Calculated properties

zinc blende BeS (+2% equibiaxial strain in (110)) was studied in sX-LDA, where its lowest zone-centre optic mode frequency (negative when imaginary) equals 553.7 1/cm.
LiRuSb₂O₆ [R3, No. 146] (fixed LiRuBi₂O₆ cell) was studied in SevenNet-l3i5 (machine-learned potential), where its lowest zone-centre optic mode frequency (negative when imaginary) equals 51.39 1/cm.
ordered W₀.₂₅Mo₀.₇₅S₂ [P6̄m2, No. 187] (under +1.12% shear between [11̄00] and [0001]) was studied in r2SCAN+D3(BJ), where its lowest zone-centre optic mode frequency (negative when imaginary) equals 19.20 1/cm.
Within hybrid DFT (HSE06), ZnHg₄S₄Te [I4̄, No. 82] is found to have a lowest zone-centre optic mode frequency (negative when imaginary) of 26.92 1/cm.
Within DFT (r2SCAN), CaAg₂GaGe [I4mm, No. 107] is found to have a lowest zone-centre optic mode frequency (negative when imaginary) of 60.91 1/cm.
Within DFT-PBEsol, SrCaLa2Pt [P4/mmm] is found to have a lowest zone-centre optic mode frequency (negative when imaginary) of 45.28 1/cm, a phonon contribution to the basal-plane electrical resistivity at room temperature of 76.09 μΩ-cm, a c-axis electron-phonon resistivity at room temperature of 92.58 μΩ-cm, an electron-phonon coupling constant λ of 0.562 and an electronic mean free path at room temperature of 3.182 nm.
ZrVI6 [P-31m] (at 8 GPa) was studied in r2SCAN+D3(BJ) (remark: not the ground state), where its lowest zone-centre optic mode frequency (negative when imaginary) equals 65.54 1/cm.
Within hybrid DFT (HSE06), YGdAl₄ [F4̄3m, No. 216] is found to have a lowest zone-centre optic mode frequency (negative when imaginary) of 132.6 1/cm.